r2SCAN meta-GGA run on tetragonal Na₂BaSiO₄ (I-42m) finished: computed minimum direct band gap = 4.87 eV
HSE06 hybrid DFT run on monoclinic BaSiO₃ (barium metasilicate) (C2/c) finished: computed minimum direct band gap = 6.30 eV, computed energy gap including spin-orbit interaction = 6.28 eV
HSE06 hybrid DFT run on triclinic CsPb₂TiCl₈ (P-1) finished: computed minimum direct band gap = 2.69 eV, computed energy gap including spin-orbit interaction = 2.54 eV
GW (G0W0@r²SCAN) run on paradamite (Zn₂(AsO₄)(OH)) finished: computed minimum direct band gap = 5.53 eV, quasi-particle pole strength at the valence band top = 0.79, quasiparticle renormalization factor Z at the CBM = 0.85, computed energy gap including spin-orbit interaction = 5.43 eV, computed smallest direct gap including spin–orbit coupling (SOC) = 5.53 eV
HSE06 hybrid DFT run on CuSnIrS4 (Imma) finished: computed minimum direct band gap = 1.54 eV, computed energy gap including spin-orbit interaction = 1.55 eV, computed smallest direct gap including spin–orbit coupling (SOC) = 1.55 eV
HSE06 hybrid DFT run on Mg2ZnMoN4 (I-42m) finished: computed minimum direct band gap = 3.21 eV, computed energy gap including spin-orbit interaction = 2.75 eV
HSE06 hybrid DFT run on orthorhombic MgB₁₂C₂ (Imma) finished: computed minimum direct band gap = 3.11 eV, computed energy gap including spin-orbit interaction = 2.94 eV
HSE06 hybrid DFT run on orthorhombic Tl₃PaTe₄ (Cmmm) finished: computed minimum direct band gap = 0.97 eV, computed energy gap including spin-orbit interaction = 0.40 eV, computed smallest direct gap including spin–orbit coupling (SOC) = 0.72 eV
HSE06 hybrid DFT run on RbTlS2 (I4/mcm) finished: computed minimum direct band gap = 2.38 eV, computed energy gap including spin-orbit interaction = 2.35 eV, computed smallest direct gap including spin–orbit coupling (SOC) = 2.35 eV
r²SCAN+rVV10 run on RbK3Ag2Sb2 (Pm) finished: computed minimum direct band gap = 1.55 eV, computed energy gap including spin-orbit interaction = 1.37 eV
HSE06 hybrid DFT run on PbSe2O5 (P21/c) finished: computed minimum direct band gap = 4.59 eV, computed energy gap including spin-orbit interaction = 4.39 eV, computed smallest direct gap including spin–orbit coupling (SOC) = 4.44 eV
HSE06 hybrid DFT run on rhombohedral Na₂BaMnI₆ (R3) finished: computed minimum direct band gap = 4.42 eV, computed energy gap including spin-orbit interaction = 4.12 eV